Simulation summary

Fm-3m LiCl(100) on P63mc AlN(10-10) was studied in r2SCAN+rVV10, where its work of separation equals 1.01 J/m², its shortest distance across equals 1.93 Å and its interface dipole equals -0.816 eV.
Within r2SCAN+rVV10, Fm-3m Ir(110) on Pnnm InS(100) (remark: this method failed a lab check: work of separation) is found to have a work of separation of 2.55 J/m².
Within r2SCAN+rVV10, tetragonal ZrSiS(001) on CuAu-I-type MnPt(001) is found to have a work of separation of 1.66 J/m², a shortest distance across of 2.30 Å and a contact potential of -0.292 eV.
cubic SiGe(110) on cubic PoO2(110) was studied in r2SCAN+rVV10, where its work of separation equals 2.65 J/m² and its shortest distance across equals 1.63 Å.
a RuAl(110)/rhombohedral trifluoride-type AlF3(01−12) stack was studied in r2SCAN+rVV10 (remark: this method failed a lab check: a work of adhesion's change between two substrates), where its work of separation equals 0.420 J/m², its work of adhesion (at most twice the metal's surface energy) equals 0.417 J/m² and its contact angle equals 148 degrees.
Sb(0001) on La2SiO5(−101) (X1 oxyorthosilicate structure) was studied in r2SCAN+rVV10 (remark: this method failed a lab check: a work of adhesion's change between two substrates), where its work of separation equals 0.350 J/m², its work of adhesion (at most twice the metal's surface energy) equals 0.351 J/m² and its contact angle equals 80.4 degrees.
a Mo(110)/rutile-type RuO2(110) stack was studied in r2SCAN+rVV10 (remark: this method failed its lab check), where its work of separation equals 4.15 J/m², its work of adhesion (at most twice the metal's surface energy) equals 4.15 J/m² and its contact angle equals 77 degrees.
a Ta(110)/Si3N4(10−10) (β-silicon nitride type) stack was studied in r2SCAN+rVV10 (remark: this method failed its lab check), where its work of separation equals 3.71 J/m², its work of adhesion (at most twice the metal's surface energy) equals 3.71 J/m² and its contact angle equals 73 degrees.